Computed values

We ran PBEsol+DMFT on Ti2GaC MAX phase in P63/mmc (-1.5% biaxial strain in the (11-20) plane) and found that its coefficient of the T-linear term in the electronic heat capacity is 3.684 mJ/(mol K²).

When YCu2O4 in I41/a is calculated with PBEsol+DMFT, the coefficient of the T-linear term in the electronic heat capacity is 18.725 mJ/(mol K²).

We ran PBEsol+DMFT on CoPd2Al3 in P4/mmm and found that its coefficient of the T-linear term in the electronic heat capacity is 14.802 mJ/(mol K²).

We ran PBEsol+DMFT on Cr2CO in Cmcm and found that its coefficient of the T-linear term in the electronic heat capacity is 26.856 mJ/(mol K²).

We ran PBEsol+DMFT on the ScRh2Si (100) surface in I4/mmm (4.1 Å film) and found that its coefficient of the T-linear term in the electronic heat capacity is 6.272 mJ/(mol K²).

We ran PBEsol+DMFT on Ti4CrN4 in I4/m (+1.2% biaxial strain in the (001) plane) and found that its coefficient of the T-linear term in the electronic heat capacity is 22.185 mJ/(mol K²).

When Co2AgAl in P3m1 (-1% uniaxial strain along [1-100]) is calculated with PBEsol+DMFT, the coefficient of the T-linear term in the electronic heat capacity is 59.88 mJ/(mol K²).

When VTe3 in Cmcm is calculated with PBEsol+DMFT, the coefficient of the T-linear term in the electronic heat capacity is 5.784 mJ/(mol K²).

When ZrTaNbN in P4/nmm is calculated with PBEsol+DMFT, the coefficient of the T-linear term in the electronic heat capacity is 5.156 mJ/(mol K²).

When orthorhombic CrB (+4.5% shear strain between [001] and [010]) is calculated with PBEsol+DMFT, the coefficient of the T-linear term in the electronic heat capacity is 4.088 mJ/(mol K²).

We ran PBEsol+DMFT on MoPt4 in I4/m and found that its coefficient of the T-linear term in the electronic heat capacity is 9.965 mJ/(mol K²).

We ran PBEsol+DMFT on Ir2Ru in Immm and found that its coefficient of the T-linear term in the electronic heat capacity is 6.915 mJ/(mol K²).

When NbW3CN3 in P-6m2 is calculated with PBEsol+DMFT, the coefficient of the T-linear term in the electronic heat capacity is 6.648 mJ/(mol K²).

When Ti3AuIn2 in P4/mmm (on the lattice of Sc3AuIn2) is calculated with PBEsol+DMFT, the coefficient of the T-linear term in the electronic heat capacity is 28.710 mJ/(mol K²).

We ran PBEsol+DMFT on Ir2Cu2Pd in R-3m and found that its coefficient of the T-linear term in the electronic heat capacity is 8.485 mJ/(mol K²).

When a sheet of Ni2PTe2 in P63/mmc (3 layers) is calculated with PBEsol+DMFT, the coefficient of the T-linear term in the electronic heat capacity is 7.155 mJ/(mol K²).